{"formula": "orthorhombic ZrPdSn", "sg": "Pnma", "xc": "r2SCAN", "reflectance (λ = 450 nm) [%]": 49, "reflectance (λ = 550 nm) [%]": 49, "reflectance (λ = 633 nm) [%]": 50, "reflectance (λ = 650 nm) [%]": 51}
{"formula": "monoclinic Ca2NiGa3", "sg": "Cm", "xc": "r2SCAN", "reflectance (λ = 450 nm) [%]": 54, "reflectance (λ = 550 nm) [%]": 57, "reflectance (λ = 633 nm) [%]": 55, "reflectance (λ = 650 nm) [%]": 55}
{"formula": "tetragonal MgZr4Ru5", "sg": "P4/mmm", "xc": "r2SCAN", "reflectance (λ = 450 nm) [%]": 50, "reflectance (λ = 550 nm) [%]": 47, "reflectance (λ = 633 nm) [%]": 50, "reflectance (λ = 650 nm) [%]": 50}
{"formula": "cubic La4Ir3", "sg": "I-43d", "xc": "r2SCAN", "reflectance (λ = 450 nm) [%]": 58, "reflectance (λ = 550 nm) [%]": 50, "reflectance (λ = 633 nm) [%]": 50, "reflectance (λ = 650 nm) [%]": 51}
{"formula": "tetragonal Zr2Pd2Bi", "sg": "P4/mbm", "xc": "r2SCAN", "reflectance (λ = 450 nm) [%]": 58, "reflectance (λ = 550 nm) [%]": 58, "reflectance (λ = 633 nm) [%]": 54, "reflectance (λ = 650 nm) [%]": 54}
{"formula": "cubic CaAuBi", "xc": "r²SCAN+rVV10", "reflectance (λ = 450 nm) [%]": 52, "reflectance (λ = 550 nm) [%]": 47, "reflectance (λ = 633 nm) [%]": 48, "reflectance (λ = 650 nm) [%]": 48}
{"formula": "tetragonal Pd5HgAs", "sg": "P4/mmm", "xc": "r2SCAN", "reflectance (λ = 450 nm) [%]": 56, "reflectance (λ = 550 nm) [%]": 60, "reflectance (λ = 633 nm) [%]": 61, "reflectance (λ = 650 nm) [%]": 60}
{"formula": "monoclinic Sr2Rh2Al", "sg": "C2/c", "xc": "r2SCAN", "reflectance (λ = 450 nm) [%]": 46, "reflectance (λ = 550 nm) [%]": 52, "reflectance (λ = 633 nm) [%]": 50, "reflectance (λ = 650 nm) [%]": 50}
{"formula": "ZrCuAu2Zn2", "sg": "P-3m1", "xc": "r2SCAN", "reflectance (λ = 450 nm) [%]": 50, "reflectance (λ = 550 nm) [%]": 52, "reflectance (λ = 633 nm) [%]": 54, "reflectance (λ = 650 nm) [%]": 56}
{"formula": "tetragonal Zr2IrSi2", "sg": "P4/mbm", "xc": "r2SCAN", "reflectance (λ = 450 nm) [%]": 49, "reflectance (λ = 550 nm) [%]": 49, "reflectance (λ = 633 nm) [%]": 50, "reflectance (λ = 650 nm) [%]": 50}
{"formula": "hexagonal BaAg6In4", "sg": "P-6", "xc": "r2SCAN", "reflectance (λ = 450 nm) [%]": 64, "reflectance (λ = 550 nm) [%]": 59, "reflectance (λ = 633 nm) [%]": 71, "reflectance (λ = 650 nm) [%]": 73}
{"formula": "orthorhombic MoNiP", "sg": "Pnma", "xc": "r2SCAN", "reflectance (λ = 450 nm) [%]": 50, "reflectance (λ = 550 nm) [%]": 49, "reflectance (λ = 633 nm) [%]": 51, "reflectance (λ = 650 nm) [%]": 52}
{"formula": "CaGaF6", "sg": "Fm-3m", "xc": "r2SCAN", "reflectance (λ = 450 nm) [%]": 4, "reflectance (λ = 550 nm) [%]": 1, "reflectance (λ = 633 nm) [%]": 0.0, "reflectance (λ = 650 nm) [%]": 0.0}
{"formula": "MgInAs", "sg": "R-3m", "xc": "r²SCAN+rVV10", "reflectance (λ = 450 nm) [%]": 51, "reflectance (λ = 550 nm) [%]": 52, "reflectance (λ = 633 nm) [%]": 49, "reflectance (λ = 650 nm) [%]": 50}
{"formula": "orthorhombic LaRu2SbN", "sg": "Cmcm", "xc": "r2SCAN", "reflectance (λ = 450 nm) [%]": 48, "reflectance (λ = 550 nm) [%]": 49, "reflectance (λ = 633 nm) [%]": 51, "reflectance (λ = 650 nm) [%]": 50}
{"formula": "Zr4AuInN2", "sg": "P-6m2", "xc": "r2SCAN", "reflectance (λ = 450 nm) [%]": 50, "reflectance (λ = 550 nm) [%]": 49, "reflectance (λ = 633 nm) [%]": 57, "reflectance (λ = 650 nm) [%]": 58}
{"formula": "Sr2Mg6Ag3", "sg": "P-62m", "xc": "r2SCAN", "reflectance (λ = 450 nm) [%]": 74, "reflectance (λ = 550 nm) [%]": 81, "reflectance (λ = 633 nm) [%]": 83, "reflectance (λ = 650 nm) [%]": 83}
{"formula": "orthorhombic FeTi6N4", "sg": "Cmcm", "xc": "r2SCAN", "reflectance (λ = 450 nm) [%]": 50, "reflectance (λ = 550 nm) [%]": 52, "reflectance (λ = 633 nm) [%]": 55, "reflectance (λ = 650 nm) [%]": 56}
{"formula": "rhombohedral Ti3Ru4Si", "sg": "R-3m", "xc": "r2SCAN", "reflectance (λ = 450 nm) [%]": 58, "reflectance (λ = 550 nm) [%]": 59, "reflectance (λ = 633 nm) [%]": 60, "reflectance (λ = 650 nm) [%]": 60}
{"formula": "cubic BaCu3S3", "sg": "Pm-3n", "xc": "r2SCAN", "reflectance (λ = 450 nm) [%]": 27, "reflectance (λ = 550 nm) [%]": 18, "reflectance (λ = 633 nm) [%]": 13, "reflectance (λ = 650 nm) [%]": 12}
{"formula": "orthorhombic ZrTaAl", "sg": "Imma", "xc": "r2SCAN", "reflectance (λ = 450 nm) [%]": 52, "reflectance (λ = 550 nm) [%]": 54, "reflectance (λ = 633 nm) [%]": 55, "reflectance (λ = 650 nm) [%]": 56}
{"formula": "MgFe6Sn6", "sg": "P6/mmm", "xc": "r2SCAN", "reflectance (λ = 450 nm) [%]": 52, "reflectance (λ = 550 nm) [%]": 52, "reflectance (λ = 633 nm) [%]": 52, "reflectance (λ = 650 nm) [%]": 52}
{"formula": "tetragonal Sr2Pd3AuGe4", "sg": "P-4m2", "xc": "r2SCAN", "reflectance (λ = 450 nm) [%]": 45, "reflectance (λ = 550 nm) [%]": 64, "reflectance (λ = 633 nm) [%]": 69, "reflectance (λ = 650 nm) [%]": 70}
{"formula": "Sr3Si5", "sg": "Cmcm", "xc": "r2SCAN", "reflectance (λ = 450 nm) [%]": 42, "reflectance (λ = 550 nm) [%]": 40, "reflectance (λ = 633 nm) [%]": 38, "reflectance (λ = 650 nm) [%]": 38}
{"formula": "orthorhombic PtAu2Zn4", "sg": "Cmmm", "xc": "r2SCAN", "reflectance (λ = 450 nm) [%]": 53, "reflectance (λ = 550 nm) [%]": 74, "reflectance (λ = 633 nm) [%]": 75, "reflectance (λ = 650 nm) [%]": 75}
{"formula": "Na2CoTe2F", "sg": "P-3m1", "xc": "r2SCAN", "reflectance (λ = 450 nm) [%]": 28, "reflectance (λ = 550 nm) [%]": 35, "reflectance (λ = 633 nm) [%]": 41, "reflectance (λ = 650 nm) [%]": 42}
{"formula": "tetragonal Ca2Pd4Ga3Ge", "sg": "P-4m2", "xc": "r2SCAN", "reflectance (λ = 450 nm) [%]": 58, "reflectance (λ = 550 nm) [%]": 72, "reflectance (λ = 633 nm) [%]": 76, "reflectance (λ = 650 nm) [%]": 76}
{"formula": "tetragonal Sc6InAl", "sg": "P4/mmm", "xc": "r2SCAN", "reflectance (λ = 450 nm) [%]": 41, "reflectance (λ = 550 nm) [%]": 54, "reflectance (λ = 633 nm) [%]": 61, "reflectance (λ = 650 nm) [%]": 60}
{"formula": "Ca5Mg4In", "sg": "P4/mmm", "xc": "r2SCAN", "reflectance (λ = 450 nm) [%]": 57, "reflectance (λ = 550 nm) [%]": 59, "reflectance (λ = 633 nm) [%]": 62, "reflectance (λ = 650 nm) [%]": 63}
{"formula": "tetragonal Ta3NbSe2", "sg": "P4mm", "xc": "r²SCAN+rVV10", "reflectance (λ = 450 nm) [%]": 41, "reflectance (λ = 550 nm) [%]": 47, "reflectance (λ = 633 nm) [%]": 53, "reflectance (λ = 650 nm) [%]": 55}
{"formula": "cubic V6PtGe", "sg": "Pm-3", "xc": "r2SCAN", "reflectance (λ = 450 nm) [%]": 61, "reflectance (λ = 550 nm) [%]": 65, "reflectance (λ = 633 nm) [%]": 68, "reflectance (λ = 650 nm) [%]": 68}
{"formula": "tetragonal ZrPd4In3", "sg": "P4/mmm", "xc": "r2SCAN", "reflectance (λ = 450 nm) [%]": 45, "reflectance (λ = 550 nm) [%]": 49, "reflectance (λ = 633 nm) [%]": 42, "reflectance (λ = 650 nm) [%]": 40}